First-principles data

Formula; Symmetry; Functional; Result
LiCu8; C2/m, No. 12; r2SCAN meta-GGA; "cell volume 206.7 Å³; number of atoms in the cell 18; volume per atom 11.48 Å³"
B1 NpSe; -; MACE-MPA-0 (machine-learned potential); "cell volume 194.2 Å³; number of formula units Z 4"
AgAu3In4Sn4; P-43m, No. 215; MACE-MPA-0 (machine-learned potential); "cell volume 306.5 Å³; number of formula units Z 1; volume per atom 25.54 Å³"
tetradymite-type Sb2SeTe2; R-3m, No. 166; PET-OMAD-S+D3(BJ) (machine-learned potential); "cell volume (hexagonal axes) 420.1 Å³; number of formula units Z 3; volume per atom 28.01 Å³"